Ir3Al5 in P2/m
functional: HSE06
lowest zone-centre optic mode frequency (negative when imaginary): 42.61 1/cm